DFT results

Compound  Space group  Case  Theory  Remark  Result
Al$_{2}$In$_{2}$N$_{2}$PAs  Pmm2, No. 25  -  r²SCAN  -  calculated band gap 0.00 eV
Ca$_{5}$Ga$_{6}$O$_{14}$  Cmc2$_{1}$, No. 36  -  G0W0@r2SCAN, before the exciton  -  calculated band gap by G0W0, before the exciton 5.82 eV
NiGa$_{2}$Al$_{6}$  Immm, No. 71  -  r²SCAN  -  elastic constant (C44) 47.3 GPa; elastic constant (C55) 18.9 GPa; elastic constant (C66) 55.8 GPa
Nd$_{3}$Pt$_{2}$  R$\bar{3}$, No. 148  -  r²SCAN  -  elastic constant (C15) -0.4 GPa
GaAs0.5625Sb0.4375/In0.5625Ga0.4375As0.8125Sb0.1875 on InP(001)  -  -  HSE06 + spin-orbit coupling  -  electron barrier from the first layer into the second -0.383 eV; hole barrier from the first layer into the second 0.0999 eV; calculated first layer's gap 0.690 eV; calculated second layer's gap 0.407 eV
CsSrVBr6  P312  -  r2SCAN+U+rVV10  -  other spins edge below the valence band top 0.47 eV; other spins edge above the conduction band bottom 1.25 eV
Mg$_{2}$Pt$_{5}$Au  Pbam, No. 55  -  r²SCAN  -  permittivity at 633 nm (ε1) -4.5; permittivity at 633 nm (ε2) 32
MgCdSe$_{2}$  Cm, No. 8  n-type conduction  r2SCAN + spin-orbit coupling  -  Seebeck coefficient at 300 K (doping 1e+18 per cm³) -270 μV/K; Seebeck coefficient at 300 K (doping 1e+19 per cm³) -104 μV/K; Seebeck coefficient at 300 K (doping 1e+20 per cm³) -27 μV/K
PtH14C10O4  P-1  -  HSE  -  calculated band gap 3.51 eV
CaSiAs2  I-42d  -  PET-OMat-S (machine-learned potential)  without LO-TO splitting  highest zone-center phonon 396 cm-1
FeInCrF$_{6}$  C2, No. 5  -  r2SCAN+U  -  distance to the next valence band of its spin 0.84 eV; distance to the valence top of the other spin 0.64 eV
YbAl$_{2}$Cl$_{8}$  I4$_{1}$/acd, No. 142  -  r2SCAN+rVV10  -  nearest neighbours (Al–Cl) 2.14 Å; nearest neighbours (Yb–Cl) 2.78 Å
Ba$_{2}$Pt$_{2}$In$_{3}$Sn  Cm, No. 8  -  r²SCAN  -  resistivity times mean free path along worst axis 26.3 ×10⁻¹⁶ Ω m²
LuGe$_{2}$NbO$_{8}$  I$\bar{4}$, No. 82  -  HSE  -  calculated smallest direct gap 4.599 eV
SrGa$_{2}$As$_{2}$  P2/m, No. 10  N dopant on an As site ($\mathrm{N_{As}}$), site 2n at 0.24 0.5 0.02, in the growth that favours it most  r2SCAN with HSE06 band edges  -  formation energy with Fermi level in mid gap 1.71 eV
B$_{5}$P$_{3}$Sb$_{2}$  R3m, No. 160  +3% biaxial strain in the (0001) plane, other dimensions held  HSE  -  calculated band gap 0.92 eV
AgNbS$_{3}$  Cmcm, No. 63  -  HSE06 + spin-orbit coupling  -  undoped Seebeck coefficient (c, 300 K) 191 μV/K; undoped Seebeck coefficient (c, 600 K) 124 μV/K; undoped Seebeck coefficient (c, 900 K) 106 μV/K
Y$_{2}$CdGe$_{2}$  P4/mbm, No. 127  -  r²SCAN  -  electrons per atom (filled shells, Ge 4p) 3.2; band centre from the Fermi level (filled shells, Ge 4p) -2.88 eV
TaFe$_{2}$Zn  Fm$\bar{3}$m, No. 225  -  r²SCAN  -  interband ε2 (3 eV) 21; interband ε2 (5 eV) 8.0
Pd2AuSi4  R-3m  -  r²SCAN  -  resistivity times mean free path along worst axis 17.2 ×10⁻¹⁶ Ω m²
Sr$_{2}$Bi$_{2}$O$_{7}$  Imma, No. 74  n-type conduction  r2SCAN + spin-orbit coupling  The undoped crystal's own electrons and holes change the coefficient by 10 μV/K or more up to 10¹⁸ per cm³ at 900 K, and the second set's often at heavier doping and lower temperature too. Those values hang on the gap, and on giving electrons and holes the same relaxation time. r2SCAN usually makes a gap too narrow. HSE06 gives these bands a gap of 1.71 eV  Seebeck coefficient at 600 K (doping 1e+18 per cm³) -434 μV/K; Seebeck coefficient at 600 K (doping 1e+19 per cm³) -242 μV/K; Seebeck coefficient at 600 K (doping 1e+20 per cm³) -88 μV/K
AuIn  I41/amd  -  r²SCAN  -  lowest optical phonon at the zone centre (negative if imaginary) 25.65 cm⁻¹
CaZn$_{2}$P  Cm, No. 8  -  r²SCAN  doubtful  lowest optical phonon at the zone centre (negative if imaginary) 100.2 cm⁻¹
Ti12PtSn3  Pmmm  119Sn Mössbauer spectrum  r²SCAN  -  mean isomer shift against CaSnO3 or SnO2 1.52 mm/s
K$_{2}$ZnSn  Cmcm, No. 63  -  HSE  -  magnetic moment 0.00 μB/atom
Hf$_{2}$CuAg$_{3}$  P4mm, No. 99  -  r²SCAN  -  reflectance (450 nm) 50 %; reflectance (550 nm) 53 %; reflectance (633 nm) 53 %; reflectance (650 nm) 53 %
RbLiGeF$_{6}$  P312, No. 149  -  r²SCAN  -  energy above hull 14 meV/atom; cohesive energy 4.25 eV/atom; density 3.34 g/cm³
HfZn$_{2}$Ga  P4/mmm, No. 123  -  r²SCAN  -  calculated band gap with spin-orbit coupling 0.00 eV
Sc$_{5}$Ni$_{4}$Ga  P4/mmm, No. 123  -  r²SCAN  metallic, and in good metals electrons carry most of the heat  electronic thermal conductivity by Wiedemann Franz at 300 K 44 W/(m K); bulk over shear modulus 2.28; longitudinal sound speed 5.65 km/s; transverse sound speed 2.97 km/s; mean sound speed 3.33 km/s; Debye temperature 391 K; minimum lattice thermal conductivity 1.0 W/(m K)
CrNiAs  P-62m  -  GGA-PBEsol  -  electron phonon coupling lambda (carriers by spin, minority) 0.19; transport electron phonon coupling (carriers by spin, minority) 0.18
Ni$_{3}$Mo$_{2}$O$_{8}$(SeO$_{3}$)  P$\bar{1}$, No. 2  (010) surface plane, half a layer of O termination above Se  r2SCAN+U  -  surface energy 0.61 J/m2
EuAuAl  Pnma, No. 62  -  r²SCAN  -  states at Fermi level with spin-orbit coupling 0.86 per eV per atom